Calculated properties

Zr2MnNaF11 in No. 12 by r²SCAN+U -> bulk elastic modulus 67 GPa
Mg4La3 in No. 139 by DFT (r2SCAN) -> bulk elastic modulus 32 GPa
SnHgAg2SeS3 in No. 8 by PET-OMAD-S+D3(BJ) (machine-learned potential) -> bulk elastic modulus 48 GPa
Sn2In3Ba2 in No. 12 by DFT (r2SCAN) -> bulk elastic modulus 36 GPa